{"compound": "Sn2Si4CGe5", "space_group": "R3", "method": "PET-OMat-S (machine-learned potential)", "unit-cell volume (hexagonal axes) [Å³]": 781.9, "number of formula units Z": 3}
{"compound": "Bi₂O₇Te₂", "space_group": "C2/m, #12", "method": "HSE06", "unit cell volume (22 atoms) [Å³]": 387.4, "volume per atom [Å³]": 17.61}
{"compound": "ordered Mg₀.₅Zn₀.₅Se", "space_group": "R3̄m, #166", "method": "PET-OMat-S (machine-learned potential)", "cell volume (hexagonal axes) [Å³]": 242.6, "number of atoms in the cell": 12, "volume per atom [Å³]": 20.22}
{"compound": "AuNiYZn", "space_group": "R3m, #160", "method": "vdW-DF-C09", "cell volume V (hexagonal axes, 12 atoms) [Å³]": 212.1, "volume per atom [Å³]": 17.67}
{"compound": "RbKLiRhH6", "space_group": "P3m1", "method": "rev-vdW-DF2", "unit-cell volume [Å³]": 143.1, "number of formula units Z": 1}
{"compound": "Re₅WZr₃", "space_group": "Cmcm, #63", "method": "r2SCAN", "volume of the unit cell [Å³]": 1264, "number of formula units Z": 8}
{"compound": "L21 AlCo₂Ti", "method": "PBEsol", "cell volume (Z = 4) [Å³]": 191.3, "volume per atom [Å³]": 11.96}
{"compound": "Os₂SiY₅", "space_group": "I4/mcm, #140", "method": "r2SCAN", "volume of the unit cell [Å³]": 789.1, "number of formula units Z": 4, "volume per atom [Å³]": 24.66}